DFT results

* Hf4SnSe9Te (Cm): HSE06+D3 average layer-to-layer distance 6.424 Å